## tetragonal Cu4TiS4 (I-42m)
an optimally tuned hybrid (PBE-based, with a spin-orbit correction) results
theoretical lowest direct band gap minus fundamental band gap from the optimally tuned hybrid: 0.34 eV

## tetragonal Zr3GeO8 (I-42m)
an optimally tuned hybrid (PBE-based, with a spin-orbit correction) results
theoretical lowest direct band gap minus fundamental band gap from the optimally tuned hybrid: 0.18 eV

## rhombohedral MgHfO3 (magnesium hafnate) (R3c)
an optimally tuned hybrid (PBE-based, with a spin-orbit correction) results
theoretical lowest direct band gap minus fundamental band gap from the optimally tuned hybrid: 0.00 eV

## orthorhombic Rb2O2 (rubidium peroxide) (Immm)
an optimally tuned hybrid (PBE-based, with a spin-orbit correction) results
theoretical lowest direct band gap minus fundamental band gap from the optimally tuned hybrid: 0.09 eV